Computed values

Formula; Space group; lab value; Functional; Result
YHfPd4Al2; P-6m2, #187; -; r²SCAN; "ΔE_hull 11 meV atom⁻¹; cohesive energy 5.15 eV/atom; N(EF) 0.59 per eV per atom; γ_band 11.20 mJ/(mol K²); ρ 8.72 g/cc; formation enthalpy with spin-orbit coupling -0.889 eV/atom"
GeO2; I-42d, #122; GeO2 (tetragonal, P42/mnm): standard entropy = 9.5 cal/(mol K) (298 K); r²SCAN; "phonon entropy Sph(50 K) 6.0 J/(mol K); phonon entropy Sph(100 K) 16.8 J/(mol K); phonon entropy Sph(200 K) 39.0 J/(mol K); phonon entropy Sph(298 K) 57.6 J/(mol K); phonon entropy Sph(600 K) 99.6 J/(mol K); phonon entropy Sph(1000 K) 135.0 J/(mol K)"
Pd2Al5; C2/c, #15; -; r²SCAN; "ΔE_hull 43 meV atom⁻¹; cohesive energy 4.27 eV/atom; N(EF) 0.21 per eV per atom; γ_band 3.43 mJ/(mol K²); ρ 5.20 g/cc"
ZrVRu2; P4/mmm, #123; -; PBEsol+DMFT; Sommerfeld parameter γ 14.996 mJ/(mol K²)